DFT-r2SCAN gives the Pd-Zn compound Pd2Zn (No. 164) a nearest-neighbour Pd–Zn distance of 2.55 Å and a shortest Pd–Pd bond length of 2.66 Å.

DFT-r2SCAN gives ordered Mg2Sn0.5Ge0.5 (No. 166) (T/K = 600) a median free path of the heat carriers of 11 nm, a median group velocity of heat-carrying phonons of 2.6 km/s and a median relaxation time τ of the heat carriers of 4.2 ps.

r2SCAN with HSE06 band edges gives the O self-interstitial in strontium gallium oxide (Sr5Ga6O14) (No. 14) an E_ZPL (hole capture, initial charge -2) of 2.40 eV.

DFT-r2SCAN predicts that the Ti-Ta-Ru compound Ti2TaRu (No. 123) has an average Bader charge of Ti of 1.20 e, an average Bader charge of Ta of -0.78 e and an average Bader charge of Ru of -1.62 e.

DFT-PBEsol predicts that the Y-Ni-Rh compound Y5Ni8Rh4 (No. 119) has a total magnetic moment per atom of 0.0 μB/atom.

DFT-r2SCAN gives Sc2Pd8Si (Immm) a resistivity–mean free path product along the worst axis of 27.2 ×10⁻¹⁶ Ω m².

DFT-r2SCAN gives the Sc-Hf-Pd compound ScHfPd6 (No. 123) a bulk elastic modulus of 177 GPa.

r2SCAN+rVV10 shifted to the HSE06 gap predicts that Ca2P2S6 (No. 148) has a long-wavelength refractive index of 2.21, an ion-clamped dielectric constant of 4.87, a RI at 589 nm of 2.29, a zero-frequency electronic birefringence Δn(0) of 0.194, a birefringence at 589 nm of 0.218 and an Abbe's number of 20.